According to r2SCAN, CaAlO$_2$ [Pbam, #55] has a magnetic moment of 0.00 μB per formula unit.
At the LDA level, Mg3Mn3Se4Te2 [P3m1] (remark: not the ground state) shows a magnetic moment of 14.97 μB per formula unit.
According to r2SCAN, Fe$_2$PtAlC [P4/mmm, #123] (remark: another spin order may be lower) has a magnetic moment of 4.46 μB per formula unit.
According to r2SCAN+rVV10, Ge9Se2 [P-3m1] has a magnetic moment of 0.00 μB per formula unit.
At the r2SCAN+rVV10 level, RbIrSe$_2$ [R$\bar{3}$m, #166] shows a magnetic moment of 0.00 μB per formula unit.
At the PBEsol level, NaFeNb2O6 [P4/mmm] (remark: another spin order may be lower) shows a magnetic moment of 3.30 μB per formula unit.
At the r2SCAN level, Sn$_2$O(SO$_4$) (tin(II) oxysulfate) [P$\bar{4}$2$_1$c, #114] shows a magnetic moment of 0.00 μB per formula unit.
According to r2SCAN, Ba$_4$Sn$_3$O$_{10}$ [I4/mmm, #139] has a magnetic moment of 0.00 μB per formula unit.
At the r2SCAN level, Sr2BiFeO6 [P21/c] shows a magnetic moment of 0.00 μB per formula unit.
According to r2SCAN, AcZr$_5$Ga$_3$ [Pbcm, #57] (remark: the magnetic order is undecided) has a magnetic moment of 0.14 μB per formula unit.
According to PBE0, Ba4CaZnSi8B4O28 [Cm] has a magnetic moment of 0.00 μB per formula unit.
According to r2SCAN+U, Cu$_3$CrF$_{12}$ [P2$_1$/m, #11] has a magnetic moment of 0.00 μB per formula unit.
According to AM05, Bi$_2$VO$_5$ [Cmc2$_1$, #36] has a magnetic moment of 0.92 μB per formula unit.
According to r2SCAN, ScAuSi [F$\bar{4}$3m, #216] has a magnetic moment of 0.00 μB per formula unit.
According to r2SCAN+rVV10, V$_6$O$_{13}$ (hexavanadium tridecaoxide) [C2/m, #12] has a magnetic moment of 4.00 μB per formula unit.
According to HSE06, ZnBeSi2N4 [Pmc21] has a magnetic moment of 0.00 μB per formula unit.